Computed values

B27-titanium monoboride; DFT-PBEsol; average DOS within approximately ±0.4 eV of the Fermi level: 0.541 states/eV per atom
VGaO3 (#63); r2SCAN+U; distance to the convex hull: 74 meV per atom; theoretical density: 5.55 g cm⁻³
Yb2PbS4 (#62); r2SCAN+rVV10; magnitude of the Yb spin magnetic moment with spin-orbit coupling: 0.31 Bohr magnetons; net spin magnetic moment including spin–orbit interaction: 0.63 μB per formula unit
Ba3Ta2O8 (R-3m), (01-12) surface, ending in O over Ba, from the bulk band edges; DFT-r2SCAN; CBM depth below vacuum: 0.57 eV
Au7GeBi2 (#115); DFT-r2SCAN; 5d-projected local density of states at the Fermi level per eV per gold atom: 0.10; 4s-projected local density of states at the Fermi level per eV per germanium atom: 0.067; 4p-projected local density of states at the Fermi level per eV per germanium atom: 0.51; 6s-projected local density of states at the Fermi level per eV per bismuth atom: 0.009; 6p-projected local density of states at the Fermi level per eV per bismuth atom: 0.71
PdCdCsF6 (#74); DFT-r2SCAN; E_form: -2.20 eV atom⁻¹
trigonal potassium fluorogermanate, Cl_F; DFT-HSE06; transition level ε(+1/+2) measured from the VBM: 1.32 eV; transition level ε(+1/+2) measured down from the CBM: 7.42 eV; transition level ε(0/+1) measured from the VBM: 1.76 eV; transition level ε(0/+1) measured down from the CBM: 6.99 eV
Ag4Cd2SnGeS8 (Pm), at 4.5 GPa; BEEF-vdW; harmonic average of the effective mass of holes over crystal directions: 0.433 m_e